DFT results

Within r2SCAN meta-GGA, LiPdZr (#129) is found to have a unscreened plasma energy of free electrons of 3.64 eV, a least unscreened plasma energy over polarisations of 3.31 eV, a lowest plasmon of 10.45 eV, a sunlight absorbed by an opaque piece of 41 %, a daylight through a 10 nm film of 19 % and a width of hyperbolic range of 0.00 eV.
Within r2SCAN meta-GGA, NiRu2B2 (P4/mbm) is found to have a unscreened plasma energy of free electrons of 3.89 eV, a least unscreened plasma energy over polarisations of 3.79 eV, a plasmonic quality −ε1/ε2 at 633 nm of 0.27, a sunlight absorbed by an opaque piece of 35 %, a daylight through a 10 nm film of 14 % and a width of hyperbolic range of 0.00 eV.